Simulation summary

Task: estimate the DFT (r2SCAN) result for Mo2In2C in P63/mmc (-1% biaxial strain in the (0001) plane).
Answer: lattice constant a 3.124 Å, c 19.43 Å, crystallographic density Dx 8.767 g/cm^3, mean distance to the closest neighbouring atom 2.407 Å, shortest In–X distance (X in the first shell) 2.825 Å and distance from indium to the furthest atom in its first coordination sphere 3.124 Å

Q: What does DFT (r2SCAN) give for B substituting for Se in Ti5Se4 in I4/m (1 in 12)?
A: The lattice constant a is 9.660 Å, the c is 3.498 Å, the average nearest-neighbor distance at the 6-coordinate dopant site is 2.291 Å and the change in average atomic volume is -0.364 %.

Task: estimate the DFT (r2SCAN) result for Sn₂GeSi in P-4m2 (biaxial ε∥ = -1%, (001) plane).
Answer: lattice constant a 4.251 Å, c 6.110 Å, crystallographic density Dx 5.085 g/cm^3, mean distance to the closest neighbouring atom 2.610 Å, shortest Sn–X distance (X in the first shell) 2.602 Å and distance from tin to the furthest atom in its first coordination sphere 2.633 Å

Q: What does DFT (r2SCAN) give for a Na dopant on a Li site in Cs₂LiTlCl₆ in Fm-3m (1/4 substitution)?
A: The lattice constant a is 10.49 Å, the average nearest-neighbor distance at the 6-coordinate dopant site is 2.684 Å and the change in average atomic volume is 1.939 %.